Compound  Space group  Case  Method  Remark  Result
lithium zinc aluminum oxide (LiZn2AlO4)  I-42m  -  DFT-PBEsol  -  static permittivity 7.4
δ-Al3Ni2  -  -3% uniaxial strain along [11-20]  HISS  -  lowest optical phonon at the zone centre (negative if imaginary) 212.2 cm⁻¹
MgCdSi2P4  I-4  holes  r2SCAN + SOC  -  Seebeck coefficient at 600 K (doping 1e+18 per cm³) 729 μV/K; Seebeck coefficient at 600 K (doping 1e+19 per cm³) 532 μV/K; Seebeck coefficient at 600 K (doping 1e+20 per cm³) 340 μV/K; Seebeck coefficient at 600 K (doping 1e+21 per cm³) 162 μV/K
AsPoBr  P3m1  -  r2SCAN+rVV10  -  field gradient Vzz (As) 1.90 ×10²¹ V/m²; field gradient's asymmetry (As) 0.00; quadrupole coupling size (As) 14.3 MHz; highest NQR line (As) 7.15 MHz; field gradient Vzz (Po) -10.1 ×10²¹ V/m²; field gradient's asymmetry (Po) 0.00
cesium gadolinium zinc selenide (CsGdZnSe3)  Cmcm  -  r2SCAN+rVV10  -  distance to the next valence band of its spin 0.00 eV
TaPdPt4 intermetallic  C2/m  -  DFT-r2SCAN  -  states at the Fermi level per eV per atom of its element (Ta 5d) 0.45; states at the Fermi level per eV per atom of its element (Pd 4d) 0.56; states at the Fermi level per eV per atom of its element (Pt 5d) 0.46
Y2MoO6  C2/c  (010) surface, ending in 2 O over 2 O, 2 O and Y  DFT-r2SCAN  -  outer atoms move out from slab middle (O) -0.17 Å
half-Heusler LiAlGe  -  H_i defect  r2SCAN with HSE06 band edges  -  transition level above valence band (+1/-1) 0.18 eV; transition level below conduction band (+1/-1) 0.24 eV
Mg2ZnSb2  Ibam  at 300 K  DFT-r2SCAN  -  frequency below which heat is carried in 100 nm grains (50%) 43 cm-1; frequency below which heat is carried in 100 nm grains (90%) 101 cm-1
ScRu2RhB2  Cmmm  -  DFT-r2SCAN  -  energy of formation -0.58 eV per atom
Rh3ZnGa2 intermetallic  P-3m1  -  DFT-r2SCAN  -  states at the Fermi level 0.22 per eV per atom
silver titanium chloride (Ag2TiCl6)  R-3  on the lattice of Ag2ZrCl6  DFT-r2SCAN  without LO-TO splitting  top optical phonon 313 cm⁻¹